Calculated properties

| formula | method | remark | result |
|---|---|---|---|
| CuGa2 with Au substituted for 1 of the 7 Cu atoms and Sb for 1 of the 14 Ga atoms | r2SCAN meta-GGA | it fails the test of stability | volume change vs. the unreacted elements -7.22 %; formation energy (E_form) -0.0409 eV/atom; energy with respect to the most stable combination of other phases 0.0769 eV/atom |
| Au3In with Ni substituted for 2 of the 18 Au atoms and Al for 3 of the 6 In atoms | r2SCAN meta-GGA | it fails the test of stability | volume change vs. the unreacted elements -3.59 %; formation energy (E_form) -0.178 eV/atom; energy with respect to the most stable combination of other phases 0.050 eV/atom |
| CuSn with iron occupying 5 out of 10 copper sites | r2SCAN meta-GGA | it fails the test of stability | volume change vs. the unreacted elements -4.53 %; formation energy (E_form) 0.0546 eV/atom; energy with respect to the most stable combination of other phases 0.081 eV/atom |
| bulk Ni3Ga4 | r2SCAN meta-GGA | - | volume change vs. the unreacted elements -15.8 %; formation energy (E_form) -275.8 kJ/mol; energy with respect to the most stable combination of other phases 7.7 kJ/mol |
| AuSn with antimony occupying 3 out of 10 tin sites | r2SCAN meta-GGA | - | volume change vs. the unreacted elements 0.628 %; formation energy (E_form) -0.135 eV/atom; energy with respect to the most stable combination of other phases 0.013 eV/atom |
| Ag3In with antimony occupying 2 out of 5 indium sites | r2SCAN meta-GGA | it fails the test of stability | volume change vs. the unreacted elements -6.37 %; formation energy (E_form) 0.00130 eV/atom; energy with respect to the most stable combination of other phases 0.060 eV/atom |
| bulk AuPb2 | r2SCAN meta-GGA | - | volume change vs. the unreacted elements -1.48 %; formation energy (E_form) -23.61 kJ/mol; energy with respect to the most stable combination of other phases -5.4 kJ/mol; Young modulus 33.1 GPa; B 63 GPa; modulus of rigidity (G) 12 GPa |
| Au7In3 with Ag on 21 of 42 Au sites | r2SCAN meta-GGA | - | volume change vs. the unreacted elements -5.57 %; formation energy (E_form) -0.1490 eV/atom; energy with respect to the most stable combination of other phases 0.0057 eV/atom |
| Ni3Al with Au on 2 of 15 Ni sites and In on 1 of 5 Al sites | r2SCAN meta-GGA | it fails the test of stability | volume change vs. the unreacted elements -8.03 %; formation energy (E_form) -0.3026 eV/atom; energy with respect to the most stable combination of other phases 0.0646 eV/atom |
| Au8Al3 with In on 5 of 12 Al sites | r2SCAN meta-GGA | - | volume change vs. the unreacted elements -3.66 %; formation energy (E_form) -0.219 eV/atom; energy with respect to the most stable combination of other phases 0.0079 eV/atom |
| Au3Zn with aluminum occupying 3 out of 8 zinc sites | r2SCAN meta-GGA | - | volume change vs. the unreacted elements -1.27 %; formation energy (E_form) -0.1796 eV/atom; energy with respect to the most stable combination of other phases 0.0095 eV/atom |
| Ni2Al3 with Zn substituted for 4 of the 8 Ni atoms and Sb for 6 of the 12 Al atoms | r2SCAN meta-GGA | it fails the test of stability | volume change vs. the unreacted elements -4.40 %; formation energy (E_form) -0.106 eV/atom; energy with respect to the most stable combination of other phases 0.25 eV/atom |